According to DFT-r2SCAN, a (10-10)-oriented MnFeGe surface (No. 164) (outermost layer FeGe, subsurface 2 Mn) has an outer atoms move out from slab middle (Fe) of -0.01 Å and an outer atoms move out from slab middle (Ge) of 0.06 Å.
At the DFT-r2SCAN level, a (1 1 0)-oriented Cu5O2(AsO4)2 surface (No. 2) (outermost layer CuO, subsurface O) shows an outer atoms move out from slab middle (O) of 0.18 Å and an outer atoms move out from slab middle (Cu) of -0.38 Å.
According to DFT-r2SCAN, a (1 0 5)-oriented Sc5AsSe4 surface (No. 71) (outermost layer Sc5AsSe4, subsurface Sc5AsSe4) has an outer atoms move out from slab middle (As) of 0.20 Å.
At the r²SCAN+U level, the (001) surface of Ba3MnSb2O9 (C2/c) (ending in half a plane of Mn over O) shows an outer atoms move out from slab middle (Mn) of -0.51 Å.
According to DFT-r2SCAN, a (0 0 1)-oriented BaPd2S4 surface (No. 11) (outermost layer a half layer of Ba2S2, subsurface S) has an outer atoms move out from slab middle (S) of 0.00 Å and an outer atoms move out from slab middle (Ba) of -0.68 Å.
According to DFT-r2SCAN, a (0001)-oriented alpha-Gd surface (outermost layer Gd, subsurface Gd) has an outer atoms move out from slab middle (Gd) of -0.06 Å.
At the DFT-r2SCAN level, the (001) surface of FePt2 (Cmcm) (ending in FePt2 over FePt2) shows an outer atoms move out from slab middle (Fe) of -0.10 Å and an outer atoms move out from slab middle (Pt) of -0.04 Å.
At the r²SCAN+rVV10 level, the (100) surface of Cs2WS4 (Pnma) (ending in CsS over CsS2) shows an outer atoms move out from slab middle (S) of -0.02 Å and an outer atoms move out from slab middle (Cs) of -0.11 Å.
According to r²SCAN+rVV10, the (100) surface of BaTe2F10 (C2/c) (ending in F over F and Te) has an outer atoms move out from slab middle (F) of 0.01 Å.
According to DFT-r2SCAN, a (0 1 0)-oriented surface of LaYO2(O2) (No. 8) (outermost layer LaYO2(O2), subsurface LaYO2(O2)) has an outer atoms move out from slab middle (La) of 0.02 Å and an outer atoms move out from slab middle (Y) of -0.30 Å.
At the DFT-r2SCAN level, a (2 0 -1)-oriented Fe2InO4 surface (No. 13) (outermost layer O, subsurface Fe, O, O, In, O, Fe and O) shows an outer atoms move out from slab middle (O) of -0.28 Å.
At the DFT-r2SCAN level, the (013) surface of La3CuO2S3 (Pnma) (ending in O over CuO) shows an outer atoms move out from slab middle (O) of -0.09 Å.
At the DFT-r2SCAN level, a (11-22)-oriented Sc5Ge3S surface (No. 193) (outermost layer Ge, subsurface 2 Sc) shows an outer atoms move out from slab middle (Ge) of -0.31 Å.
At the DFT-r2SCAN level, a (0 0 1)-oriented La3BCCl3 surface (No. 11) (outermost layer LaCl, subsurface Cl) shows an outer atoms move out from slab middle (La) of -0.14 Å and an outer atoms move out from slab middle (Cl) of 0.02 Å.
At the DFT-r2SCAN level, a (1 1 0)-oriented Zr2TiAl surface (No. 225) (outermost layer Zr2TiAl, subsurface Zr2TiAl) shows an outer atoms move out from slab middle (Ti) of -0.15 Å, an outer atoms move out from slab middle (Al) of -0.13 Å and an outer atoms move out from slab middle (Zr) of -0.03 Å.
According to DFT-r2SCAN, the (011) surface of Fe3O4 (Imma) (ending in half a plane of Fe over Fe and 4 O) has an outer atoms move out from slab middle (Fe) of -0.31 Å.